DFT results

According to r2SCAN+U+V (U and V by linear response), V8O7F2 in P-3m1 (element: V) has a largest moment of an atom by r2SCAN+U+V of 2.31 μB.